DFT results

We ran DFT-LDA on Sn$_2$Cd$_2$AsP$_3$ in #5 and found that its unit cell volume is 400.3 Å³ and its number of formula units Z is 2. We ran r2SCAN meta-GGA on inverse Heusler GaRuMn$_2$ and found that its volume of the conventional unit cell is 221.9 Å³ and its number of formula units Z is 4. When Ga$_2$Mg$_5$As$_6$ in #55 is calculated with r2SCAN meta-GGA, the cell volume V is 532.2 Å³ and the number of atoms in the cell is 26. We ran r2SCAN meta-GGA on Li7Ho8CuO16 in Pm, #6 and found that its cell volume V (32 atoms) is 391.7 Å³ and its volume per atom is 12.24 Å³.